Computed values

Q: What does HSE06+D3 give for Ga2Te2ClBr (Cm)?
A: The volume of the conventional unit cell is 406.3 Å³, the number of atoms in the cell is 12 and the volume per atom is 33.86 Å³.

Q: What does PET-OMat-S (machine-learned potential) give for TiTaO4 (P2/c)?
A: The volume of the conventional unit cell (12 atoms) is 136.8 Å³ and the volume per atom is 11.40 Å³.

Task: estimate the r²SCAN+rVV10 result for Ca4Ni3C18 (P-3m1).
Answer: volume of the conventional unit cell 287.2 Å³ and number of formula units Z 1

Q: What does r2SCAN give for SrCa3Zn2 (P4mm)?
A: The volume of the conventional unit cell is 191.5 Å³ and the number of formula units Z is 1.

Q: What does r²SCAN-L give for Ge4SSe2Te (I-42m)?
A: The volume of the conventional unit cell is 453.3 Å³ and the number of formula units Z is 2.

Task: estimate the PET-OMAD-S (machine-learned potential) result for Nb3Ir (Pm-3n).
Answer: volume of the conventional unit cell (Z = 2) 133.8 Å³

Q: What does PET-OMat-S (machine-learned potential) give for Rb4Au2HCl (P2/m)?
A: The volume of the conventional unit cell (8 atoms) is 312.4 Å³ and the volume per atom is 39.04 Å³.

Task: estimate the PBE+D3(BJ) result for wurtzite InN (P63mc).
Answer: volume of the conventional unit cell (4 atoms) 63.96 Å³

Q: What does LDA give for LiRuBi2O6 (R3) (remark: not the ground state; doubtful)?
A: The volume of the conventional unit cell (hexagonal axes, 30 atoms) is 353.6 Å³ and the volume per atom is 11.79 Å³.

Q: What does PBE give for Zr4PtPd3SiGe3 (Pm)?
A: The volume of the conventional unit cell is 206.2 Å³ and the number of formula units Z is 1.

Task: estimate the PBE result for CsRbAu2 (P-62m).
Answer: volume of the conventional unit cell 550.9 Å³, number of formula units Z 3 and volume per atom 45.91 Å³

Task: estimate the PET-OMat-S (machine-learned potential) result for Mg2CdZn2Se5 (R3m).
Answer: volume of the conventional unit cell (hexagonal axes) 784.9 Å³ and number of atoms in the cell 30

Task: estimate the PET-OMat-S (machine-learned potential) result for CuNi2Sn (P4/mmm).
Answer: volume of the conventional unit cell 53.34 Å³, number of formula units Z 1 and volume per atom 13.33 Å³

Task: estimate the r2SCAN result for RhBi2 (Pa-3).
Answer: volume of the conventional unit cell 296.4 Å³ and number of formula units Z 4

Q: What does PET-OMat-S (machine-learned potential) give for CrMoN2 (P63/mmc)?
A: The volume of the conventional unit cell is 72.51 Å³ and the number of formula units Z is 2.

Q: What does r²SCAN+rVV10 give for C12H24Cl4CuN6O8S2 (P-1)?
A: The volume of the conventional unit cell is 566.6 Å³ and the number of atoms in the cell is 57.